chalcopyrite AgAlSe2 in I-42d by r2SCAN meta-GGA → E_f -0.74 eV/atom
cesium lutetium selenide CsLu7Se11 in Cmce, No. 64 by r2SCAN0 → E_f -2.21 eV/atom
Sr2CaCoS6 in P21/c, spins ferromagnetic by DFT (PBEsol) → E_f -1.26 eV/atom
RhBaPO6 in P-31c, No. 163 by r2SCAN meta-GGA → E_f -1.92 eV/atom
Ta2AuAl intermetallic in P4/mmm, No. 123 by WC (remark: doubtful: it includes the strain energy of another functional's geometry) → E_f -0.18 eV/atom
haydeeite (Cu3MgO6H6Cl2) by MS2 → E_f -1.10 eV/atom
Cu3NbSe3Te in R3m by WC → E_f -0.44 eV/atom
thallium metaperiodate in I4_1/a, No. 88 by r2SCAN meta-GGA → E_f -0.36 eV/atom
CrSc22GdTe12Se24 in Pm, No. 6 by r2SCAN+rVV10 → E_f -1.72 eV/atom
LaNiCu2Zn intermetallic in Imm2, No. 44 by r2SCAN meta-GGA → E_f -0.20 eV/atom
Ga4NP2As in P3m1, No. 156 by SG4 → E_f -0.18 eV/atom
indium gallium aluminum nitride InGa2Al2N5 in Imm2, No. 44 by r2SCAN+D3(BJ)-ATM → E_f -0.92 eV/atom